DFT results

Formula; Symmetry; Functional; Result; experiment
Zn2Y2Cu2As3P; Cm; optB88-vdW; theoretical band gap 0.00 eV; -
MnP-type NiSi; -; r2SCAN; "mean linear thermal expansion at 300 K 9.6 ppm/K; fully quasi harmonic thermal expansion at 300 K 10.0 ppm/K; electrons part of thermal expansion 0.1 ppm/K; mean Gruneisen parameter at 300 K 1.66; thermal pressure at 300 K 5.0 MPa/K; zero point swelling 0.63 % of volume"; NiSi (Pnma): linear thermal expansion coefficient = 12 10⁻⁶/K (approximate average for polycrystalline thin film)